Simulation summary

perovskite KCuF3 (space group I4/mcm), at 300 K; r2SCAN; phonon frequency at 50% of cumulative κ$_{lat}$ (grain size 100 nm): 82 cm^-1; phonon frequency at 90% of cumulative κ$_{lat}$ (grain size 100 nm): 315 cm^-1
InAl2N3 (space group Cc), at 300 K; r2SCAN; phonon frequency at 50% of cumulative κ$_{lat}$ (grain size 100 nm): 120 cm^-1; phonon frequency at 90% of cumulative κ$_{lat}$ (grain size 100 nm): 363 cm^-1